DFT results

LuAsO4 (I41/a) by optB86b-vdW -> unit-cell volume 272.8 Å³, number of atoms in the cell 24
Ti3S4Te2 (P3m1) by r²SCAN+D3(BJ) -> unit-cell volume (Z = 1) 195.0 Å³, volume per atom 21.66 Å³
mercury(II) hexafluorosilicate (R-3) by PBEsol -> unit cell volume (hexagonal axes, 24 atoms) 307.6 Å³, volume per atom 12.82 Å³
α-manganese arsenide (P63/mmc) by PBEsol -> unit-cell volume (Z = 2) 59.53 Å³
silver orthovanadate (R-3) by r2SCAN -> cell volume V (hexagonal axes, Z = 6) 669.1 Å³
Nb2Fe3Co (R-3m) by MACE-MPA-0 (machine-learned potential) -> conventional cell volume (hexagonal axes, Z = 3) 237.4 Å³, volume per atom 13.19 Å³
Hf3ZrN4 (C2/c) by PBEsol -> cell volume 366.2 Å³, number of atoms in the cell 32
Mo2BC (Cmcm) by HSE06+D3 -> unit cell volume 157.6 Å³, number of atoms in the cell 16
Sc2MoC2 (C2/c) by r2SCAN -> unit-cell volume (Z = 4) 280.9 Å³
La2NiCuGe2 (P-6m2) by r2SCAN -> conventional cell volume (6 atoms) 130.2 Å³
Rb2HgGeTe4 (I-42m) by r²SCAN+rVV10 -> unit cell volume 557.1 Å³, number of atoms in the cell 16
NaSbBr6 (R3) by r²SCAN+rVV10 -> unit cell volume (hexagonal axes, 24 atoms) 756.7 Å³
Cd3ZnS2Te2 (P3m1) by SevenNet-0 (machine-learned potential) -> volume of the unit cell 235.6 Å³, number of formula units Z 1
GaAl2As3 (I-4m2) by rev-vdW-DF2 -> cell volume 283.5 Å³, number of formula units Z 2, volume per atom 23.63 Å³
KNaC2 (Pnma) by r2SCAN -> cell volume 305.8 Å³, number of atoms in the cell 16
GaAl3N2Sb2 (Cmm2) by HISS -> unit cell volume 299.0 Å³, number of formula units Z 2